DFT results

Sc3GeN (space group Cmcm, No. 63) by DFT-r2SCAN → nearest neighbours (Sc–N) 2.23 Å, nearest neighbours (Sc–Ge) 2.84 Å
La5Mg (space group C2/m, No. 12) by DFT-r2SCAN → nearest neighbours (La–Mg) 3.38 Å, nearest neighbours (La–La) 3.58 Å
ScPtCuZn (space group F-43m) by DFT-r2SCAN → nearest neighbours (Pt–Zn) 2.71 Å, nearest neighbours (Sc–Cu) 2.71 Å, nearest neighbours (Sc–Pt) 2.71 Å
K3La2HoTe6 (space group C2/m) by r2SCAN+rVV10 → nearest neighbours (Ho–Te) 3.10 Å, nearest neighbours (La–Te) 3.23 Å, nearest neighbours (K–Te) 3.47 Å
Rb2BiNpS4 (space group P2/m, No. 10) by r2SCAN+rVV10 → nearest neighbours (Np–S) 2.83 Å, nearest neighbours (Bi–S) 2.86 Å, nearest neighbours (Rb–S) 3.30 Å
PbZr4S8 (space group R-3m, No. 166) by r2SCAN+rVV10 → nearest neighbours (Zr–S) 2.56 Å, nearest neighbours (Pb–S) 2.89 Å
BaMg13 (space group Fm-3c, No. 226) by DFT-r2SCAN → nearest neighbours (Mg–Mg) 3.04 Å, nearest neighbours (Ba–Mg) 4.17 Å
Ba7Nb3O15 (space group P1, No. 1) by DFT-r2SCAN → nearest neighbours (Nb–O) 1.85 Å, nearest neighbours (Ba–O) 2.54 Å
TlFe(PO4)2 (space group C2/m, No. 12) by r2SCAN+U → nearest neighbours (P–O) 1.51 Å, nearest neighbours (Fe–O) 1.92 Å, nearest neighbours (Tl–O) 2.13 Å
NpMgPd6 (space group P4/mmm, No. 123) by DFT-r2SCAN → nearest neighbours (Mg–Pd) 2.80 Å, nearest neighbours (Pd–Pd) 2.80 Å, nearest neighbours (Np–Pd) 2.87 Å
AgNi2RuO6 (space group R3, No. 146) by r2SCAN+U → nearest neighbours (Ru–O) 1.90 Å, nearest neighbours (Ni–O) 1.98 Å, nearest neighbours (Ag–O) 2.14 Å
Cu2ZnIrO6 (space group P1, No. 1) by r2SCAN+U → nearest neighbours (Ir–O) 1.85 Å, nearest neighbours (Cu–O) 1.91 Å, nearest neighbours (Zn–O) 1.93 Å